According to r²SCAN, BeAlH$_5$ (space group C2/c) has an electron density-of-states effective mass of 0.60 mₑ, an electron effective density of states (Nc) at 300 K of 1.2e+19 per cm³, an E$_{CB2}$ − E$_{CB1}$ of 1.27 eV, a hole effective mass of 1.2 mₑ, a density of states effective mass of holes of 2.2 mₑ and an effective density of states at the valence band edge at 300 K of 8e+19 per cm³.
According to r2SCAN+rVV10 with HSE06 band edges, strontium-site lanthanum (La$_{\mathrm{Sr}}$) in Sr$_3$In$_2$P$_4$ (space group Pnnm) (under growth conditions most conducive to the defect, on the 2a site at (0, 0, 0)) has a defect formation energy ΔH$_D$,q (q = +1, E$_F$ = E$_V$) of -0.51 eV and a defect formation energy ΔH$_D$,q (q = 0, E$_F$ = E$_V$) of 0.81 eV.
At the r²SCAN level, Sr$_4$IrAu (space group P4/mmm) shows a theoretical E$_g$^SOC of 0.00 eV.
According to r2SCAN+rVV10 with HSE06 band edges, BaPdS$_2$ (110) covered by AlInAs$_2$ (100) [zincblende (110)] has a valence band step from BaPdS$_2$ to AlInAs$_2$ of 0.63 eV and a conduction band step from BaPdS$_2$ to AlInAs$_2$ of 0.83 eV.
At the r2SCAN+U level, Cu2NiSiO5 (space group C2/c) shows a D$_{calc}$ of 5.15 g/cc and an energy above the lowest-energy combination of other phases of 208 meV/atom.
At the r2SCAN+U level, SrLaFeSnO$_6$ (space group Pc) (calculated at 300 K) shows a third- to second-order force ratio F$_3$/F$_2$ in percent at classical thermal displacements of 15, a percentage share of four-phonon interactions in the scattering of heat-conducting phonons of 6 and a percentage contribution of tunneling to thermal conductivity of 13.
At the HSE06 level, SrS$_3$O$_9$ (space group P2$_1$) shows a theoretical band gap of 5.02 eV.
At the PBEsol level, WCuAl (space group Fmmm) shows a lowest ω$_{opt}$(Γ) (< 0 if imaginary) of 96.42 cm-1.
According to r2SCAN+U, BaFe$_2$(SeO$_3$)$_4$ (space group P2/c) (calculated at 600 K) has a lattice thermal conductivity κ$_L$ of 0.96 W m⁻¹ K⁻¹, a lattice thermal conductivity κ$_{pure}$ of isotopically pure material of 0.96 W m⁻¹ K⁻¹, a polycrystalline lattice thermal conductivity (100 nm grain size) of 0.92 W m⁻¹ K⁻¹, a phononic thermal diffusivity of 0.37 mm²/s, a heat capacity at constant volume (C$_v$) of 2.57 MJ/(m³ K) and a heat-capacity-weighted anharmonic phonon linewidth as a percentage of frequency of 7.5.
According to PBEsol, a (111)-oriented film of ThCs2I6 (film thickness ~14 Å, plane indexed on the ordered lattice, Br replacing the outermost I atoms) has an average nearest-neighbor distance of 3.146 Å, a geometric thickness (center to center of the outermost atoms) of 9.961 Å and a distance from a substituent to the closest unsubstituted atom of the slab of 2.804 Å.
According to r²SCAN, Ti$_2$AuSn (space group P4/mmm) has a B$_0$ of 128 GPa.
At the PBEsol+DMFT level, ReCoGe (space group P-62m) shows a largest persistent d-electron local moment in the paramagnet of 0.285 μB, a largest equal-time local magnetic moment of any d shell of 1.414 μB and a quasiparticle mass enhancement 1/Z of 1.359.
At the Boltzmann equation in r2SCAN, with Cu's mass set to 300 level, CuInSiS4 (space group I-4) (temperature: 300, mass of: Cu, mass: 300.0) shows an off-diagonal share of the phonon thermal conductivity at 300 K from r2SCAN Boltzmann transport with one atomic species assigned a different mass of 2.23 %, a r2SCAN BTE 4ph share of heat-carrying phonon scattering at T = 300 K with mass substitution on one element of 13.0 %, a κ-weighted median phonon MFP at 300 K with mass substitution on one element (Boltzmann transport, r2SCAN meta-GGA) of 411.7 nm, a r2SCAN phonon thermal conductivity in the a direction at 300 K from Boltzmann transport theory with one element's mass artificially altered of 3.00 W m⁻¹ K⁻¹, a b-axis lattice thermal conductivity at 300 K (BTE, r2SCAN) with the atomic mass of one element changed of 3.00 W m⁻¹ K⁻¹ and a r²SCAN Boltzmann transport lattice thermal conductivity κ$_{lat}$ along c at 300 K with an artificial mass for one element of 3.54 W m⁻¹ K⁻¹.
According to r²SCAN, NaCaLuZn3O6 (space group P212121) has a formation enthalpy of -2.30 eV/atom.
According to r²SCAN, Mg2ZnMoN4 (space group I-42m) has a maximum squared thickness-shear coupling factor of 1.7 %, a thin-film piezo coefficient e31f (max.) of 0.40 C m⁻² and a maximum energy harvesting figure of merit of 1.5 GPa.
According to r2SCAN with HSE06 band edges, tin-site chromium (Cr$_{\mathrm{Sn}}$) in Sn(SO$_3$)$_2$ (space group P2$_1$/c) (remark: further charges may be stable) has a ZPL energy for electron capture by the 0 charge state of 2.93 eV, a Franck–Condon relaxation energy on electron trapping by the 0 charge state of 0.71 eV, a mean phonon energy ħω for electron capture at q = 0 of 96 meV, a S (Huang–Rhys, lower bound) for e⁻ capture at q = 0 of 7.4 and a luminescence band maximum for radiative capture of an electron by the defect with charge 0 of 2.21 eV.
At the r²SCAN level, ThFe$_2$GeSi (space group I4mm) shows a maximum local magnetic moment of 2.46 μB, a saturation magnetization of 0.00 T, a magnitude of the spin polarisation of the Fermi-level density of states of 0.00 % and an energy of the lowest non-ferromagnetic order relative to the ferromagnetic state of -28.2 meV per magnetic atom.
According to r²SCAN, Mg$_6$Cu$_2$Al (space group Immm) has an imaginary part of the interband dielectric function at 3 eV of 4.9 and an imaginary part of the interband dielectric function at 5 eV of 1.8.
According to LDA, a neutral silicon monovacancy (V$_{\mathrm{Si}}$) in PdAl$_4$Si (space group I4$_1$/amd) (48-atom cell, chemical potentials of the pure elements) (remark: doubtful: it includes the strain energy of another functional's geometry) has a formation enthalpy of 1.17 eV.
According to r²SCAN, zinc-blende CoN (at 12 GPa) has a mean atomic volume of 9.0 Å³/atom.
According to r2SCAN+rVV10, the (100) surface of MgCd$_2$Se$_2$S (space group Imm2) has a surface IP of 6.36 eV.
According to r2SCAN+rVV10, CeO$_2$ (111) with a NiSb (0001) overlayer (remark: this method failed a lab check: work of separation) has a work of separation per unit area of 2.56 J m-2.
According to r²SCAN, Li$_{10}$PbSi$_2$O$_{10}$ (space group C2/m) has a Pb 6s PDOS per atom integrated over occupied states of 1.6, a lead 6s band centre (filled states only, valence band top at zero) of -5.88 eV, a Pb 6p PDOS per atom integrated over occupied states of 1.2, a lead 6p band centre (filled states only, valence band top at zero) of -2.48 eV, a Si 3p PDOS per atom integrated over occupied states of 0.9 and a silicon 3p band centre (filled states only, valence band top at zero) of -4.10 eV.
At the r2SCAN+rVV10 with HSE06 band edges level, a selenium monovacancy (V$_{\mathrm{Se}}$) in YBiSe$_3$ (space group P2$_1$/m) (Wyck. 2e, frac. coords [0.75, 0.25, -0.02]) (remark: further charges may be stable) shows a full width at half maximum of the emission band at 300 K for electron capture at charge +2 of 0.36 eV.